Calculated properties

1. tetragonal VMoTaO₆ [No. 113], (001) slab, 17.1 Å thick layer: HSE12 surface ionization potential 4.8 eV
2. P63/mmc MoTe2(0001) on P-3m1 MgCl2(0001): r2SCAN+rVV10 separation work 0.238 J m-2, shortest nearest-neighbour distance across the interface 3.97 Å, interface dipole potential step ΔV 0.181 eV